r²SCAN+rVV10 predicts that trigonal GdYCBr2 (P3m1, trigonal) has an energy above the convex hull of 8 meV/atom, a cohesive energy per atom of 5.37 eV/atom and a ρ of 5.77 g cm⁻³. r²SCAN predicts that an a-SiO2/mostly crystalline HfO2 interface with a 50/50 Ba/Sr mixed-oxide layer (remark: a learned potential made the glass) has a V_th shift of -1.174 V, an added thickness of 2.810 Å and a formation energy per cation from the crystalline oxide of -1.276 eV. r²SCAN+U shifted to the HSE06 gap gives CaCr(CO3)2 (P-1) a n(589 nm) nearly ⊥ ab of 1.58, a n (λ = 589 nm, E at 30° to a) of 1.76 and a n (λ = 589 nm, E at 5° to b) of 1.79. HSE predicts that trigonal Rb3CeV2O8 (P-3m1, trigonal) has a largest sphere-integrated Ce moment magnitude of 0.94 μB. DD-r²SCANH gives AgC5N6H3 (P21/c) (+2.4% uniaxial strain along [001], other dimensions held) a calculated lowest direct band-gap energy E_dir of 4.495 eV. r²SCAN predicts that tetragonal La5AgZn4 (P4/mmm, tetragonal) has an elastic stiffness C11 of 73.4 GPa, an elastic stiffness C12 of 39.7 GPa, an elastic stiffness C13 of 39.8 GPa, an elastic stiffness C33 of 68.4 GPa, an elastic stiffness C44 of 32.4 GPa and an elastic stiffness C66 of 34.5 GPa. r²SCAN+rVV10 with HSE06 band edges predicts that MoTeSe on PtSSe (remark: this method failed a lab check: barrier for holes) has a valence band offset (PtSSe relative to MoTeSe) of -0.264 eV. r²SCAN+SOC predicts that electrons in Ca2Hf3O8 (C2/m) has a largest ratio of power factor to scattering time at 300 K of 5.9 ×10¹⁰ W/(m K² s), a largest ratio of power factor to scattering time at 600 K of 20 ×10¹⁰ W/(m K² s) and a largest ratio of power factor to scattering time at 900 K of 36 ×10¹⁰ W/(m K² s). HSE06+SOC predicts that p-type carriers in LN-type ZnTiO3 has a thermopower S with 1e+18 carriers/cm³ at 300 K of 665 uV/K, a thermopower S with 1e+19 carriers/cm³ at 300 K of 467 uV/K, a thermopower S with 1e+20 carriers/cm³ at 300 K of 273 uV/K and a thermopower S with 1e+21 carriers/cm³ at 300 K of 113 uV/K. r²SCAN+rVV10 with HSE06 band edges predicts that As on the Se site (As_Se) in monoclinic As2Se3 (P21/c, monoclinic) (site 4e at 0.13 0.62 0.6, in the growth that favours it most) (remark: further charges may be stable) has a defect formation energy with E_F halfway between the VBM and CBM of 0.84 eV. r²SCAN predicts that wurtz-stannite Ag2CdSiS4 has an electron effective mass for density of states calculations of 0.22 m_e, an electron effective density of states (Nc) at 300 K of 2.7e+18 cm^-3, an energy separation between the two lowest conduction bands of 1.09 eV, a valence-band hole effective mass of 1.0 m_e, a hole DOS effective mass of 1.2 m_e and an effective density of states for holes at T = 300 K of 3.3e+19 cm^-3. r²SCAN+U+rVV10 predicts that monoclinic Ra2VCl6 (P21/c, monoclinic) has a largest local spin moment inside an integration sphere of 2.44 μB, an average spin splitting in the highest 1 eV of occupied states of 0.001 eV and an average spin splitting in the lowest 1 eV of unoccupied states of 0.010 eV. GAM gives orthorhombic CsNaAuBi (Ama2, orthorhombic) (remark: doubtful: the gap is so narrow that the bands may be inverted) an electron effective mass of 0.18 m_e. HSE gives a monoclinic K2Be(SeO4)2·2H2O(011) slab (P21/c, monoclinic) (OH-terminated, with O beneath, from the bulk band edges) a surface ionization energy of 8.21 eV. r²SCAN predicts that orthorhombic LaMgPd (Pnma, orthorhombic) has an unscreened plasma energy of the conduction electrons of 3.43 eV, a lowest bare plasma energy over all polarisations of 2.56 eV, a lowest plasmon energy of 11.11 eV, a plasmonic quality factor −ε_1/ε_2 at 633 nm of 0.34, a solar absorptance α_s (opaque) of 39 % and a luminous transmittance of a 10 nm thick film of 33 %. LDA gives tetragonal La5PSe4 (I4/mmm, tetragonal) a mean density of states in a window of roughly ±0.4 eV centred on E_F of 0.462 states/eV per atom. HSE gives Ca2SnI6 (P-31m) a calculated E_g (monolayer) of 3.84 eV. r²SCAN+U shifted to the HSE06 gap gives monoclinic Co3V(PO4)4 (Pm, monoclinic) a calculated offset of the absorption onset above the band gap of 0.21 eV, a direct optical absorption onset E_onset at 10 μm⁻¹ of 1.66 eV, a direct absorption coefficient at 589 nm of 2.7 per μm and an ideal solar cell efficiency η (thickness L = 0.5 μm, direct absorption) of 23.9 %. r²SCAN+rVV10 gives monoclinic SnGeSTe (Pm, monoclinic) a formation energy from the elements of -0.25 eV/atom. r²SCAN gives Li3Pr2(BO3)3 (P21/c) (remark: 4f levels left out) an energy above the convex hull of 1 meV/atom and a ρ of 4.46 g cm⁻³. r²SCAN predicts that hexagonal Dy3CuSiSe7 (P63, hexagonal) has an average net Bader charge per Dy atom of 1.90 e, an average net Bader charge per Cu atom of 0.27 e, an average net Bader charge per Si atom of 2.24 e and an average net Bader charge per Se atom of -1.17 e. r²SCAN+rVV10 gives orthorhombic BiCuSe2 (Pnma, orthorhombic) an avg. on-site spring constant k of Bi of 96 N/m, an avg. on-site spring constant k of Cu of 63 N/m and an avg. on-site spring constant k of Se of 107 N/m. r²SCAN gives tetragonal Li2B4O7 (I41cd, tetragonal) an effective mass of conduction electrons within the a–b plane of 0.75 m_e and an electron effective mass along [001] of 0.58 m_e. r²SCAN gives krutaite (CuSe2) a principal component of the electric field gradient at the copper site of 0.54 ×10²¹ V/m², an EFG asymmetry parameter η at the Cu site of 0.00, an absolute value of the nuclear quadrupole coupling constant of copper of 2.87 MHz, a highest-frequency Cu NQR line of 1.43 MHz, a principal component of the electric field gradient at the selenium site of 37.7 ×10²¹ V/m² and an EFG asymmetry parameter η at the Se site of 0.00.